Computed values

BST50 (BaSrTi2O6) in R3m by rigid-ion Morse (force field) (remark: doubtful) => arithmetic mean of the Voigt and Reuss shear moduli 91.71 GPa, Young's modulus E in the Hill approximation 232.2 GPa, ΔE_mix vs. R3m BaTiO3 and R3m SrTiO3 5.880 meV atom⁻¹, ν (Hill average) 0.266, speed of sound (longitudinal, polycrystalline) 7.197 km s⁻¹, speed of sound (shear waves, polycrystal) 4.064 km s⁻¹
CaPdAu3 in Cmcm by r²SCAN => Pd–Pd nearest-neighbor distance 2.71 Å, Au–Au nearest-neighbor distance 2.73 Å, NN Ca–Au separation 3.00 Å
Sr4Cu2O7 in P21/c, fluorine substituting for oxygen, site 4e at 0.31 0.73 0.19 by HSE (remark: further charges may be stable) => E(+1/0) - E_VBM 0.86 eV, E_CBM - E(+1/0) 1.31 eV
wolframite-type MgWO4(010) covered by Pd(111) by r²SCAN+rVV10 with HSE06 band edges => Schottky barrier Φn 1.35 eV
ThCo2Sn2 in P4/nmm, (100) face, ThCo2Sn2 termination above ThCo2Sn2 by r²SCAN => surface formation energy 1.24 J/m^2
Ga2AlBi3 in Pmm2 by GGA-PBEsol => density of states within about 0.4 eV of the Fermi energy 0.103 states/eV per atom, arithmetic mean of the Voigt and Reuss shear moduli 20.74 GPa, Young's modulus E in the Hill approximation 53.45 GPa, ν (Hill average) 0.289, speed of sound (longitudinal, polycrystalline) 3.183 km s⁻¹, speed of sound (shear waves, polycrystal) 1.735 km s⁻¹
AgCdGaTe3 in Cm by HSEsol => average volume per atom 31.1 Å^3/atom
Sc3Pt4Al in P4/mmm by r²SCAN => elastic constant C11 189 GPa, elastic constant C12 144 GPa, elastic constant C13 136 GPa, elastic constant C33 239 GPa, elastic constant C44 62.0 GPa, elastic constant C66 64.7 GPa
EuMn2P2 in P-3m1 by r²SCAN => Eu-5d N(EF) per eV per Eu atom 0.16, Eu-4f N(EF) per eV per Eu atom 1.50, Mn-3d N(EF) per eV per Mn atom 0.13, P-3p N(EF) per eV per P atom 0.083
C20H24CdCl2N8 in P-1 by r²SCAN+rVV10 => m*_DOS (electrons) 8.4 m_0, Nc at 300 K 6.1e+20 cm⁻³, energy separation to the next conduction band 0.08 eV, mh 8.9 m_0, mh* (DOS) 6.4 m_0, effective density of states in the valence band at 300 K 4.1e+20 cm⁻³
(H3O)2ZrF6 in C2/c by r²SCAN+rVV10 => E_hull 0.0 meV atom⁻¹, crystal binding energy relative to isolated atoms 4.36 eV atom⁻¹, theoretical density 2.99 g cm⁻³
Zr5Sn4 in P63/mcm by r²SCAN => avg. Im ε_inter for λ from 800 to 2500 nm 27